Simulation summary

* Mn2Cs2O5 (I2_13, cubic): r²SCAN+U total magnetic moment per atom 0.67 μ_B/atom
* CaLiN (P4/nmm, tetragonal): DFT (r2SCAN) total magnetic moment per atom 0.00 μ_B/atom
* SnF3 (Imma, orthorhombic): DFT-PBE total magnetic moment per atom 0.00 μ_B/atom
* K4O5S (I-4, tetragonal): DFT (r2SCAN) total magnetic moment per atom 0.00 μ_B/atom
* RhLaO3 (Pnma, orthorhombic): DFT-PBE total magnetic moment per atom 0.00 μ_B/atom
* ordered Ba1.5Ca1.5Sb2 (Pmc2_1, orthorhombic): DFT (r2SCAN) total magnetic moment per atom 0.00 μ_B/atom
* ZnCu3Sr3H (R3m, rhombohedral): DFT (r2SCAN) total magnetic moment per atom 0.07 μ_B/atom
* WV (P4/nmm, tetragonal): DFT-PBE total magnetic moment per atom 0.00 μ_B/atom
* In2Te3 (R-3c, rhombohedral): r²SCAN+rVV10 total magnetic moment per atom 0.00 μ_B/atom
* NiV6Sb (Pm-3, cubic): DFT (r2SCAN) total magnetic moment per atom 0.48 μ_B/atom
* Zn2Ni5Lu12 (Imm2, orthorhombic): DFT (r2SCAN) (remark: the magnetic order is undecided) total magnetic moment per atom 0.05 μ_B/atom
* LiMg2Zr (P4/mmm): DFT (r2SCAN) (remark: the magnetic order is undecided) total magnetic moment per atom 0.23 μ_B/atom
* TaInMg2O6 (R3, rhombohedral): DFT (r2SCAN) total magnetic moment per atom 0.00 μ_B/atom
* NiPoI6 (R3): r²SCAN+rVV10 total magnetic moment per atom 0.00 μ_B/atom
* VAg2LiO4 (Fdd2, orthorhombic): DFT (r2SCAN) total magnetic moment per atom 0.00 μ_B/atom
* Pr2Co2Al (C2/c): DFT-PBE (remark: 4f moments left out) total magnetic moment per atom 0.00 μ_B/atom
* Cu2Gd2As3O (P4/nmm, tetragonal): r²SCAN+rVV10 total magnetic moment per atom 0.00 μ_B/atom
* GaRhZr (P-62m, hexagonal): r²SCAN+rVV10 total magnetic moment per atom 0.00 μ_B/atom
* ScCuLa2O6 (P2_1/c, monoclinic): DFT (r2SCAN) total magnetic moment per atom 0.00 μ_B/atom
* Ta3Si (I-4, tetragonal): DFT (r2SCAN) total magnetic moment per atom 0.00 μ_B/atom
* LiPbCl3 (Ia-3): r²SCAN+rVV10 total magnetic moment per atom 0.00 μ_B/atom
* SnCu2Br2F4 (I4/mmm, tetragonal): r²SCAN+rVV10 total magnetic moment per atom 0.00 μ_B/atom
* SnPtDy (P-62m, hexagonal): DFT (r2SCAN) (remark: 4f moments left out) total magnetic moment per atom 0.00 μ_B/atom
* Ba3O2(CN2) (P-3m1): HSE06+D3 total magnetic moment per atom 0.00 μ_B/atom
* Mo2NaP4H (P2_1/m, monoclinic): r²SCAN+rVV10 total magnetic moment per atom 0.00 μ_B/atom
* Rb2NiO3 (P-1): r²SCAN+U total magnetic moment per atom 0.00 μ_B/atom
* LaI3 (P-6, hexagonal): DFT (r2SCAN) total magnetic moment per atom 0.00 μ_B/atom
* LiMgIn4 (I4/mcm): DFT (r2SCAN) total magnetic moment per atom 0.00 μ_B/atom
* α-KHF2: r²SCAN+rVV10 total magnetic moment per atom 0.00 μ_B/atom
* rock-salt BaO (Fm-3m, cubic): DFT-PBEsol total magnetic moment per atom 0.00 μ_B/atom
* Zn2Ti2Sc (I4/mmm, tetragonal): DFT-PBE total magnetic moment per atom 0.00 μ_B/atom
* Ba2AsI (R-3m, rhombohedral): hybrid DFT (HSE06) total magnetic moment per atom 0.00 μ_B/atom